Computed values

- Y2VPt3 (space group R-3m, No. 166): PBEsol (remark: another spin order may be lower) total magnetic moment per formula unit 0.67 μB